DFT results

[band alignment in G0W0 (on r2SCAN's bands)] tetragonal lead titanate, (100) slab: surface ionisation energy by G0W0 = 6.11 eV, surface electron affinity by G0W0 at the most stable face = 2.78 eV [experimental value: PbTiO3 (P4mm): surface ionisation energy = 6.9 eV (valence band maximum relative to vacuum)]
[band alignment in G0W0 (on r2SCAN's bands)] Be4GaAsTe4 (space group R3m), (10-14) surface: surface ionisation energy by G0W0 = 6.36 eV, surface electron affinity by G0W0 at the most stable face = 3.93 eV
[band alignment in G0W0 (on r2SCAN's bands)] PbTiO4 (space group P2/c), (010) slab: surface ionisation energy by G0W0 = 7.76 eV, surface electron affinity by G0W0 at the most stable face = 4.83 eV
[band alignment in G0W0 (on r2SCAN's bands)] AuThNTe (space group P4/nmm), (001) slab: surface ionisation energy by G0W0 = 5.37 eV, surface electron affinity by G0W0 at the most stable face = 4.02 eV
[band alignment in G0W0 (on r2SCAN's bands)] LiGaP2S6 (space group P312), (0001) slab: surface ionisation energy by G0W0 = 7.40 eV, surface electron affinity by G0W0 at the most stable face = 4.57 eV